{"compound": "B4 zinc oxide", "method": "PBE", "cell volume [Å³]": 49.18, "number of atoms in the cell": 4}
{"compound": "Cr3AlC2", "space_group": "P-6m2", "method": "r2SCAN", "unit cell volume [Å³]": 64.38, "number of formula units Z": 1, "volume per atom [Å³]": 10.73}
{"compound": "SrBe(CN2)2", "space_group": "Pbcn", "method": "r2SCAN", "conventional cell volume [Å³]": 417.3, "number of formula units Z": 4}
{"compound": "beta-hafnium nitride iodide", "method": "optB88-vdW", "conventional cell volume (hexagonal axes, Z = 6) [Å³]": 380.8}
{"compound": "In2Al3P2As3", "space_group": "R3m", "method": "r2SCAN", "unit cell volume (hexagonal axes) [Å³]": 719.3, "number of atoms in the cell": 30}
{"compound": "RuNiGe2", "space_group": "P21", "method": "MACE-MPA-0 (machine-learned potential)", "cell volume [Å³]": 109.4, "number of formula units Z": 2}
{"compound": "YIn3N4", "space_group": "P-43m", "method": "rSCAN", "cell volume V (8 atoms) [Å³]": 129.0}
{"compound": "Al2In3Ga3N8", "space_group": "P3m1", "method": "r2SCAN", "cell volume [Å³]": 202.5, "number of atoms in the cell": 16}